Fe2AsCl (space group #99), 2D form, 4 layers
functional: rev-vdW-DF2
cleaving energy: 0.37 J m⁻²

Li5H3 (space group #164)
functional: rev-vdW-DF2
average volume per atom: 10.8 Å³/atom